Computed values

SnZrNi₂O₆ [R3, No. 146] / r²SCAN+U and HSE06 (remark: signs depend on the cell's orientation) / piezoelectric coefficient e11: -0.14 C/m2 / piezoelectric coefficient e14: -0.08 C/m2 / piezoelectric coefficient e15: 0.52 C/m2 / piezoelectric coefficient e22: 0.33 C/m2 / piezoelectric coefficient e31: -0.12 C/m2 / piezoelectric coefficient e33: -0.68 C/m2
C₁₂H₆N₂O₄Pb [Pmn2₁, No. 31] / r²SCAN+rVV10 and r²SCAN (remark: signs depend on the cell's orientation) / piezoelectric coefficient e15: 0.00 C/m2 / piezoelectric coefficient e24: -0.03 C/m2 / piezoelectric coefficient e31: 0.31 C/m2 / piezoelectric coefficient e32: -0.14 C/m2 / piezoelectric coefficient e33: -0.13 C/m2
VP₂S₆ [P1, No. 1] / r²SCAN+rVV10 and HSE06 (remark: signs depend on the cell's orientation) / piezoelectric coefficient e11: 0.01 C/m2 / piezoelectric coefficient e12: -0.06 C/m2 / piezoelectric coefficient e13: -0.05 C/m2 / piezoelectric coefficient e14: 0.02 C/m2 / piezoelectric coefficient e15: 0.08 C/m2 / piezoelectric coefficient e16: -0.26 C/m2
genthelvite (Be₃Zn₄Si₃O₁₂S) / DFT (r2SCAN) (remark: signs depend on the cell's orientation) / piezoelectric coefficient e14: 0.07 C/m2